DFT results

crystal, symmetry, system, functional, result
Ba3SeS2, #164, CB electrons, r2SCAN with spin–orbit coupling, Seebeck coefficient at 900 K and a carrier concentration of 1e+18 cm⁻³ -645 uV/K; Seebeck coefficient at 900 K and a carrier concentration of 1e+19 cm⁻³ -447 uV/K; Seebeck coefficient at 900 K and a carrier concentration of 1e+20 cm⁻³ -253 uV/K; Seebeck coefficient at 900 K and a carrier concentration of 1e+21 cm⁻³ -91 uV/K
Rb3CoRh2Se6, C2/m, -, DFT-HSE06, computed min. direct gap 1.87 eV; computed electronic band gap Eg with SOC included 1.75 eV
MgPd5, Cmmm, -, DFT-r2SCAN, Drude plasma energy ħΩ_p 4.78 eV; rms electron group velocity at EF 3.49 ×10⁵ m/s; λ × ρ0 10.1 ×10⁻¹⁶ Ω m²; lowest plasma frequency ωp 3.98 eV; largest intraband plasma frequency 5.25 eV; ρ × λ (best axis) 8.16 ×10⁻¹⁶ Ω m²
TiCr2AlC2 (chromium titanium aluminum carbide), #194, -, DFT-PBEsol, incompressibility 182 GPa